First-principles data

- AlTiO3 (P1): r2SCAN+U phonon entropy Sph(50 K) 1.0 J/(mol K), phonon entropy Sph(100 K) 8.5 J/(mol K), phonon entropy Sph(200 K) 36.0 J/(mol K), phonon entropy Sph(298 K) 66.0 J/(mol K), phonon entropy Sph(600 K) 137.5 J/(mol K), phonon entropy Sph(1000 K) 197.5 J/(mol K)
- InCuPd₄ (P3m1, trigonal): PBEsol+DMFT electronic specific heat coefficient 11.496 mJ/(mol K²)
- GaHgGeSi₄As₃ (P1, triclinic), temperature: 300: self-consistent phonons (a learned potential corrected by r2SCAN+rVV10, on DFT's structure as the potential relaxed it when warm) vibrational free energy F_vib at T = 300 K (SCPH, r²SCAN-corrected ML potential) -4.7 meV atom⁻¹, vibrational entropy at 300 K by SCPH in a potential corrected to r2SCAN 296 J/(mol K), onset temperature of phonon stability (SCPH, ML potential corrected to r²SCAN) 0.0 K, anharmonicity measure σ^A at 300 K without zero-point motion (SCPH, r2SCAN-corrected potential) 0.18
- TaMo₂WO₈ (P2/m, monoclinic): PBEsol+DMFT electronic specific heat coefficient 22.54 mJ/(mol K²)
- Ir₇Co₅ (Cmmm, orthorhombic): PBEsol+DMFT electronic specific heat coefficient 68.98 mJ/(mol K²)
- Mn₁₇Sc₂C₂ (C2/m, monoclinic): r²SCAN energy above the convex hull 77 meV atom⁻¹, E_coh 3.77 eV/atom, density of states at the Fermi level 0.60 per eV per atom, bare linear specific-heat coefficient γb 29.6 mJ/(mol K²), density 5.94 g cm⁻³
- In₃PtPd₂Ti₃ (P-62m, hexagonal): PBEsol+DMFT electronic specific heat coefficient 33.669 mJ/(mol K²)
- Sn₃MgCa₂Te₆ (C2/m, monoclinic): r2SCAN+rVV10 phonon entropy Sph(50 K) 106 J/(mol K), phonon entropy Sph(100 K) 252 J/(mol K), phonon entropy Sph(200 K) 439 J/(mol K), phonon entropy Sph(298 K) 554 J/(mol K), phonon entropy Sph(600 K) 761 J/(mol K), phonon entropy Sph(1000 K) 913 J/(mol K)
- CoMn₃ (Pm-3m, cubic): PET-OMAD-S (machine-learned potential) min. optical phonon freq. at Γ (imag. as negative) 131.7 cm^-1, mean coefficient of linear thermal expansion at T = 300 K 11.37 ×10⁻⁶ K⁻¹, Gruneisen gamma at 300 K 2.580, constant-pressure heat capacity at 300 K 93.56 J/(mol K), absolute entropy at 298.15 K 104.56 J/(mol K)
- Ti₃YN₅ (Cmcm, orthorhombic): PET-MAD, harmonic, on a structure that the potential relaxed and DFT didn't upper edge divided by lower edge of the lowest-frequency gap in the phonon spectrum computed with a machine-learning force field (1 without a gap) 1, zero-point energy from a machine-learned potential 72.0 meV atom⁻¹, vibrational contribution to the entropy at T = 298 K (ML potential) 147.6 J/(mol K)
- PdBi₂ (I4/mmm, tetragonal): PBEsol+DMFT electronic specific heat coefficient 3.006 mJ/(mol K²); vs expt.: Sommerfeld coefficient = 7.56 mJ/(mol K²) (β, single crystal, specific heat)
- glassy Zr₃₁.₄La₂.₄O₆₆.₃: r2SCAN+rVV10 (remark: a learned potential made the glass) phonon contribution to the entropy at 300 K 2.29 k_B per atom, zero-point energy per atom 67.1 meV atom⁻¹